Al4C15Si12 [I-43m] / HSE06 / unit cell volume 691.3 Å³ / number of atoms in the cell 62 / volume per atom 11.15 Å³
NbVMo2 [P4/mmm] / r2SCAN+rVV10 / unit cell volume 62.22 Å³ / number of atoms in the cell 4
AgGaGe2O6 [C2/c] / r2SCAN / unit cell volume 558.4 Å³ / number of atoms in the cell 40
IO6Rb5 [Cm] / r2SCAN / unit cell volume 470.2 Å³ / number of formula units Z 2
Rh8Ru [I4/mmm] / r2SCAN / unit cell volume 246.4 Å³ / number of atoms in the cell 18
Tl2HgS4 [I-42m] / r2SCAN+rVV10 / unit cell volume 364.0 Å³ / number of atoms in the cell 14 / volume per atom 26.00 Å³
O6PbSrZr2 [R3m] / PBEsol / unit cell volume (hexagonal axes) 431.0 Å³ / number of atoms in the cell 30
Ga3PAs2 [Imm2] / GFN1-xTB (tight binding) / unit cell volume 281.5 Å³ / number of formula units Z 2
CaLa4S5 [I4/m] / r2SCAN+rVV10 / unit cell volume (20 atoms) 495.8 Å³ / volume per atom 24.79 Å³
AlInP2 [P3m1] / GFN1-xTB (tight binding) / unit cell volume 95.24 Å³ / number of atoms in the cell 4
AlIrMgZr [F-43m] / HSE06 / unit cell volume (Z = 4) 262.6 Å³
Ge2La2N2PdPt [P-4m2] / PET-OMat-S (machine-learned potential) / unit cell volume (Z = 1) 142.6 Å³ / volume per atom 17.83 Å³
Cd2Sr [Imma] / HSE06 / unit cell volume (12 atoms) 358.5 Å³ / volume per atom 29.88 Å³
AgCsS3 [C2/c] / PBEsol / unit cell volume (20 atoms) 536.7 Å³ / volume per atom 26.84 Å³
Pt4PdNi5 [P4/mmm] / LDA / unit cell volume (Z = 1) 124.5 Å³
SrPdAl [P-62m] / AM05 / unit cell volume 196.3 Å³ / number of atoms in the cell 9 / volume per atom 21.81 Å³
ThGeN3 [P21/c] / r2SCAN / unit cell volume (Z = 4) 259.0 Å³
LiMg7 [P-6m2] / PBE+D4 / unit cell volume (8 atoms) 176.4 Å³
Ga5N6Y [C2/m] / PBE / unit cell volume 258.1 Å³ / number of formula units Z 2
C6H3Br3 [C2/c] / r2SCAN+D3(BJ) / unit cell volume (Z = 4) 772.7 Å³
As2K2MgZn [P-4m2] / PET-OMAD-S (machine-learned potential) / unit cell volume 148.9 Å³ / number of atoms in the cell 6 / volume per atom 24.81 Å³
NiGe (nickel germanide) [P63/mmc] / PET-OMat-S (machine-learned potential) / unit cell volume 56.59 Å³ / number of formula units Z 2
MgAu2Ga2 [P-3m1] / r2SCAN+rVV10 / unit cell volume (Z = 1) 91.75 Å³ / volume per atom 18.35 Å³
Pt2S2Se4Sn [C2] / rev-vdW-DF2 / unit cell volume 413.3 Å³ / number of formula units Z 2